Computed values

* trigonal RhNpRuO$_6$ (space group P$\bar{3}$1c, No. 163): r2SCAN sizes of spin moments (with spin-orbit coupling, Np) 1.01 μB, sizes of spin moments (with spin-orbit coupling, Ru) 0.65 μB
* rhombohedral PuGeF$_6$ (space group R$\bar{3}$m, No. 166): r²SCAN+U sizes of spin moments (with spin-orbit coupling, Pu) 3.39 μB
* tetragonal HfMnRh$_2$ (space group P4/mmm, No. 123): r2SCAN sizes of spin moments (with spin-orbit coupling, Mn) 4.06 μB, sizes of spin moments (with spin-orbit coupling, Rh) 0.40 μB, net spin moment (with spin-orbit coupling) 4.77 μB per formula unit
* rhombohedral W$_2$Mn$_3$Co (space group R$\bar{3}$m, No. 166): r2SCAN sizes of spin moments (with spin-orbit coupling, Co) 0.57 μB, net spin moment (with spin-orbit coupling) 2.15 μB per formula unit
* orthorhombic Ni$_3$Pd$_3$Pt$_2$ (space group Immm, No. 71): r2SCAN sizes of spin moments (with spin-orbit coupling, Ni) 1.04 μB, sizes of spin moments (with spin-orbit coupling, Pd) 0.33 μB, sizes of spin moments (with spin-orbit coupling, Pt) 0.32 μB, net spin moment (with spin-orbit coupling) 4.45 μB per formula unit
* orthorhombic Ba$_4$CoTa$_{10}$O$_{30}$ (space group Imm2, No. 44): r²SCAN+U sizes of spin moments (with spin-orbit coupling, Co) 2.63 μB, net spin moment (with spin-orbit coupling) 3.00 μB per formula unit
* monoclinic ZrTi$_4$Ir (space group C2/m, No. 12): r2SCAN sizes of spin moments (with spin-orbit coupling, Ti) 0.27 μB
* Nb2Mn3Pt (space group R-3m): r2SCAN sizes of spin moments (with spin-orbit coupling, Mn) 3.22 μB